Computed values

crystal; symmetry; case; theory; Seebeck coefficient at 600 K and an electron concentration of 10¹⁹ cm⁻³ in the constant relaxation time approximation [μV/K]; electron conductivity effective mass at 600 K and a carrier concentration of 10¹⁹ cm⁻³ [m_0]; Fermi surface complexity factor at an electron concentration of 10¹⁹ cm⁻³ and 600 K; maximum n-type power factor at 600 K (τ = 10 fs) [μW/(cm K²)]; maximum n-type power factor along the best axis at 600 K (τ = 10 fs) [μW/(cm K²)]; thermoelectric power factor (PF) anisotropy ratio, best/worst axis, with electron doping optimized for the best axis (T = 600 K)
RhSnS; P21/c, monoclinic; temperature: 600, bands: hse06, doping: 19; Boltzmann transport at a constant relaxation time (r2SCAN's bands fitted to HSE06's, with spin-orbit coupling); -492; 1.70; 2.6; 38.3; 46.9; 1.8